crystal; symmetry; system; method; result
Al5Pd6; Immm; N_i; r²SCAN; "ΔV on adding one N atom 4.3 Å³; ΔM_tot of the cell on adding one N atom 0.00 μ_B"
ScMg3Pt12; P4/mmm; -; r²SCAN; "single-crystal elastic constant C11 295 GPa; single-crystal elastic constant C12 167 GPa; single-crystal elastic constant C13 167 GPa; single-crystal elastic constant C33 290 GPa; single-crystal elastic constant C44 114 GPa; single-crystal elastic constant C66 115 GPa"